DFT results

Task: estimate the DFT-r2SCAN result for BaNb2O6 (barium metaniobate) [C2/m].
Answer: volume of the conventional unit cell (18 atoms) 282.4 Å³ and volume per atom 15.69 Å³

Task: estimate the r²SCAN+U result for Ca2FeOsO6 [R32].
Answer: volume of the unit cell (hexagonal axes, Z = 6) 690.0 Å³

Q: What does SOGGA give for IrGa [Pnma] (remark: doubtful: it relaxed to a cell whose proportions differ from the given one's by over 8%)?
A: The cell volume is 116.3 Å³ and the number of atoms in the cell is 8.

Task: estimate the DFT-r2SCAN result for LaMg2Ag [Cmcm].
Answer: volume of the unit cell 405.3 Å³, number of formula units Z 4 and volume per atom 25.33 Å³

Q: What does r²SCAN+rVV10 give for MnGeTe3 [R-3]?
A: The conventional cell volume (hexagonal axes, Z = 6) is 852.3 Å³ and the volume per atom is 28.41 Å³.

Task: estimate the r²SCAN+rVV10 result for RbNa2Nb3O9 [Pmc21].
Answer: unit cell volume 378.3 Å³ and number of atoms in the cell 30

Task: estimate the DFT-r2SCAN result for Ni7IrZn4 [P-1].
Answer: conventional cell volume 138.4 Å³ and number of atoms in the cell 12

Task: estimate the HISS result for Nb8Au [I4/mmm].
Answer: unit cell volume 319.5 Å³ and number of formula units Z 2

Task: estimate the SOGGA result for Hg2Zn3S2Se3 [R3m].
Answer: conventional cell volume (hexagonal axes) 698.2 Å³ and number of atoms in the cell 30

Task: estimate the DFT (LDA) result for NaAlSe2 [I-42d].
Answer: unit cell volume (Z = 4) 399.6 Å³

Task: estimate the vdW-DF-cx result for YCo2Ge2 [I4/mmm].
Answer: unit cell volume 154.9 Å³, number of atoms in the cell 10 and volume per atom 15.49 Å³

Q: What does HSEsol give for Ag2ZnI4 (silver zinc iodide) [I-42m]?
A: The volume of the conventional unit cell (Z = 2) is 499.1 Å³.

Task: estimate the GAM result for Mg2Cd2S3Se [Cmm2].
Answer: unit cell volume 414.6 Å³ and number of formula units Z 2

Task: estimate the DFT-r2SCAN result for Mg2Rh3Si [Cmmm].
Answer: unit-cell volume (24 atoms) 330.5 Å³

Task: estimate the DFT-r2SCAN result for Fe5Sn7 [I4mm].
Answer: volume of the unit cell (Z = 2) 468.0 Å³ and volume per atom 19.50 Å³

Q: What does DFT-r2SCAN give for MnCoAl5 [Cmcm]?
A: The unit cell volume is 787.4 Å³ and the number of formula units Z is 8.